First-principles data

DFT (r2SCAN) gives ScNbO4 [Pnc2] an RMS atomic displacement (Sc, a axis, 298 K) of 0.065 Å, a b-axis RMS displacement of Sc at 298 K of 0.068 Å, a u_rms,∥c(Sc, 298 K) of 0.072 Å, an RMS atomic displacement (Nb, a axis, 298 K) of 0.058 Å, a b-axis RMS displacement of Nb at 298 K of 0.058 Å and a u_rms,∥c(Nb, 298 K) of 0.063 Å.
DFT (r2SCAN) predicts that zircon-type yttrium chromate(V) has a net magnetization of 0.2 μB/atom.
DFT (r2SCAN) predicts that NaLiBe2As2 [P-3m1] has a lowest zone-center optical phonon frequency (negative if imaginary) of 70.71 cm^-1, a relative permittivity ε_r (electronic contribution, averaged over directions) of 7.905 and a directionally averaged long-wavelength refractive index of 2.812.
DFT (r2SCAN) gives crystalline WZr on an a-HfSiO4 substrate (remark: a learned potential made the glass; this method failed its lab check) an EWF of 4.098 eV.